Computed values

[r2SCAN+rVV10] PuPa₂Rb₃Te₆ in C2/m, no. 12: Drude plasma energy ħΩ_p = 0.52 eV, vF,rms = 1.06 ×10⁵ m/s, interconnect figure of merit ρλ = 248 ×10⁻¹⁶ Ω m², minimum plasma energy ħω_p = 0.35 eV, largest intraband plasma frequency = 0.59 eV, ρ0λ along the best axis = 190 ×10⁻¹⁶ Ω m²
[r2SCAN+SOC] monoclinic GeAs in C2/m, holes (remark: The undoped crystal's own electrons and holes change the coefficient by 10 μV/K or more up to 10¹⁹ per cm³ at 900 K, and the second set's often at heavier doping and lower temperature too. Those values hang on the gap, and on giving electrons and holes the same relaxation time. r2SCAN usually makes a gap too narrow. HSE06 gives these bands a gap of 0.93 eV): thermoelectric power (TEP) at 600 K with doping of 1e+18 per cubic centimetre = 547 uV/K, thermoelectric power (TEP) at 600 K with doping of 1e+19 per cubic centimetre = 357 uV/K, thermoelectric power (TEP) at 600 K with doping of 1e+20 per cubic centimetre = 167 uV/K, thermoelectric power (TEP) at 600 K with doping of 1e+21 per cubic centimetre = 43 uV/K